Simulation summary

- post-aragonite SrCO3 (Pmmn): r²SCAN unit-cell volume (10 atoms) 116.6 Å³, volume per atom 11.66 Å³
- Cu3ZnO4 (Pm-3m): SevenNet-l3i5 (machine-learned potential) conventional cell volume (8 atoms) 77.12 Å³
- TaAl (P4/mmm): optB88-vdW conventional cell volume 33.86 Å³, number of formula units Z 1, volume per atom 16.93 Å³
- Sr2TiSnO6 (Pmm2): rigid-ion Morse (force field) (remark: doubtful) unit cell volume 127.8 Å³, number of formula units Z 1
- Zr3Ir2Cu (Cmmm): r²SCAN unit cell volume (12 atoms) 211.6 Å³, volume per atom 17.64 Å³
- Sn2Si4C3Ge3 (P3m1): rev-vdW-DF2 volume of the conventional unit cell 200.1 Å³, number of formula units Z 1
- Mg6In5Bi (Immm): r²SCAN conventional cell volume (24 atoms) 563.0 Å³, volume per atom 23.46 Å³
- Mg7CdS4Te2Se2 (Pm): PET-MAD-S 1.6+D3(BJ) (machine-learned potential) cell volume 414.4 Å³, number of formula units Z 1
- ordered SnSe0.8Te0.2 (Immm): PET-OMat-S (machine-learned potential) unit cell volume 575.9 Å³, number of atoms in the cell 20
- BaSrZnTeO6 (F-43m): HSE06 volume of the conventional unit cell 521.8 Å³, number of atoms in the cell 40, volume per atom 13.05 Å³
- Hf3ZrSe8 (C2/m): r2SCAN+D3(BJ) cell volume V 604.6 Å³, number of formula units Z 2
- LaMgZn (Pmma): r²SCAN unit cell volume 152.4 Å³, number of atoms in the cell 6
- SrB6O10 (Cm): r2SCAN+rVV10 cell volume 489.3 Å³, number of formula units Z 2, volume per atom 14.39 Å³
- Ag2SbSe3 (Pnma): r2SCAN+rVV10 unit cell volume 541.0 Å³, number of atoms in the cell 24
- Cu2Hg2SnO5 (P1): r2SCAN+rVV10 cell volume V 1065 Å³, number of formula units Z 8
- Sr2Ru3O10 (P-1): r²SCAN unit cell volume 199.0 Å³, number of atoms in the cell 15
- HfZrTi2As2 (Cmcm): HSEsol unit-cell volume 405.9 Å³, number of formula units Z 4
- Ti2MoPt (P4/mmm): HSE06 cell volume 61.94 Å³, number of formula units Z 1
- NaRhS2 (R-3m): HISS cell volume V (hexagonal axes) 210.0 Å³, number of formula units Z 3, volume per atom 17.50 Å³
- Cu3Al (I4/mmm): revTPSS volume of the unit cell 95.50 Å³, number of formula units Z 2
- 10H-zinc(II) sulfide (P6_3mc): PET-OMat-S (machine-learned potential) unit-cell volume (Z = 10) 404.1 Å³
- Cu5Sn (P2/m): HSE06 unit cell volume 81.61 Å³, number of atoms in the cell 6, volume per atom 13.60 Å³
- LaSc3O6 (Pc): r²SCAN cell volume V 1002 Å³, number of atoms in the cell 80
- β-sodium ferrite: HSE06+D3 cell volume (16 atoms) 211.7 Å³
- Ga4Al3NAs6 (R3m): SevenNet-l3i5+D3(BJ) (machine-learned potential) volume of the conventional unit cell (hexagonal axes) 881.0 Å³, number of formula units Z 3
- Pb4Nb2O9 (P-3m1): PBE unit cell volume (15 atoms) 246.2 Å³
- Hg5S4Se (R3m): PBEsol conventional cell volume (hexagonal axes) 786.1 Å³, number of formula units Z 3
- TiMo3 (Pm-3n): r²SCAN unit-cell volume 127.0 Å³, number of formula units Z 2
- Bi16Ge2Si10O47(O2) (P1): HSE06 unit cell volume 1140 Å³, number of atoms in the cell 77
- HIO (Pnma): r2SCAN+D4 cell volume V 258.0 Å³, number of atoms in the cell 12
- RuW3CN3 (Amm2): HSE06 cell volume V (Z = 2) 162.3 Å³
- BaMg2Ag9 (I41/amd): r²SCAN unit cell volume 978.2 Å³, number of atoms in the cell 48, volume per atom 20.38 Å³